With r2SCAN, we obtain for TlInO3 [R-3] a mn* parallel to the (001) plane of 0.12 m0 and a me* along c of 0.11 m0.

Calculations on X2-scandium oxyorthosilicate with r2SCAN yield an E_form of -3.56 eV atom⁻¹.

With r2SCAN, we obtain for the 193Ir Mössbauer spectrum of ordered Rb1.5Na0.5IrO4 [C2/m] an iridium isomer shift referenced to metallic iridium of 2.08 mm/s.

Calculations on BaAuSn [Imm2] with r2SCAN yield an Au–Sn nearest-neighbor distance of 2.88 Å, a Ba–Au nearest-neighbor distance of 3.41 Å and a Ba–Sn nearest-neighbor distance of 3.44 Å.

With r2SCAN+rVV10, we obtain for Fd-3m TiW(110) [bcc (110)] on Cmc21 BaZnF4(110) (remark: this method failed a lab check: work of separation) a W_sep of 1.80 J m⁻².

With r2SCAN, we obtain for Rh5Zn4In [P4/mmm] a CIELAB lightness L* of 77, an a* of -1, a b* of -1 and a chroma (C*ab) of 2.

Calculations on ZnIn2Te3S [P1] with r2SCAN and r2SCAN+rVV10 (remark: signs depend on the cell's orientation) yield a purely electronic Pockels coefficient r63 of -4.50 pm/V, a purely electronic Pockels coefficient r52 of -4.54 pm/V, a purely electronic Pockels coefficient r41 of -4.54 pm/V, a purely electronic Pockels coefficient r53 of 0.60 pm/V, a purely electronic Pockels coefficient r13 of 0.43 pm/V and a purely electronic Pockels coefficient r31 of 0.78 pm/V.

Calculations on LuGa3Al2P6 [P3m1] with MACE-MPA-0 (machine-learned potential) yield an E_form of -0.55 eV atom⁻¹.